We ran GGA-PBEsol on orthorhombic BeAg8Mg3 in Amm2 and found that its total magnetic moment per formula unit is 0.00 μB.
When trigonal ThCa2Br6 in P3m1 is calculated with rev-vdW-DF2, the total magnetic moment per formula unit is 0.00 μB.
We ran r²SCAN+rVV10 on hexagonal PdSr4Se3 in P-6m2 and found that its total spin moment is 0.00 μB per formula unit.
We ran r²SCAN on NiCuAu2 in Cmmm and found that its total moment μ_tot is 0.00 μB per formula unit.